Simulation summary

Q: What does PBE give for SrB2O4 (#5)?
A: The calculated min. direct gap is 4.98 eV.

Q: What does PBE give for BeEuSiO4 (#9)?
A: The magnetic moment per atom is 1.00 μB per atom.